{"formula": "trigonal Ni2Pt", "sg": "P-3m1", "xc": "PBEsol", "conventional cell volume (3 atoms) [Å³]": 36.81}
{"formula": "monoclinic Mg6Cd2S7Se", "sg": "Cm", "xc": "PET-OMAD-S (machine-learned potential)", "cell volume V [Å³]": 752.7, "number of formula units Z": 2, "volume per atom [Å³]": 23.52}
{"formula": "monoclinic Al6MoTi", "sg": "C2/m", "xc": "PET-OMat-S (machine-learned potential)", "unit cell volume (16 atoms) [Å³]": 246.6}
{"formula": "trigonal PtTiRb4Br12", "sg": "P-3m1", "xc": "PBEsol", "volume of the conventional unit cell [Å³]": 577.4, "number of formula units Z": 1}
{"formula": "hexagonal MoSSe", "sg": "P-6m2", "xc": "LDA", "cell volume V (Z = 2) [Å³]": 109.6}
{"formula": "monoclinic AgNaFr2S2", "sg": "C2/m", "xc": "PBEsol", "volume of the unit cell [Å³]": 408.9, "number of atoms in the cell": 12}
{"formula": "hexagonal PbCuGd", "sg": "P63/mmc", "xc": "r²SCAN", "unit cell volume (6 atoms) [Å³]": 138.1}
{"formula": "scheelite-type SrMoO4", "sg": "I41/a", "xc": "r²SCAN+SOC", "volume of the conventional unit cell [Å³]": 350.9, "number of formula units Z": 4, "volume per atom [Å³]": 14.62}
{"formula": "cristobalite-type boron orthophosphate", "xc": "PET-OMAD-S+D3(BJ) (machine-learned potential)", "unit cell volume (12 atoms) [Å³]": 124.9, "volume per atom [Å³]": 10.41}
{"formula": "monoclinic Pt2IrCo3Ti2", "sg": "C2/m", "xc": "PBEsol", "unit cell volume (Z = 2) [Å³]": 208.3, "volume per atom [Å³]": 13.02}
{"formula": "orthorhombic Cr2NaKS4", "sg": "Imma", "xc": "PBE", "conventional cell volume [Å³]": 611.8, "number of atoms in the cell": 32}
{"formula": "hR24-tungsten triboride", "sg": "R-3m", "xc": "PBE", "unit cell volume (hexagonal axes) [Å³]": 205.2, "number of atoms in the cell": 24}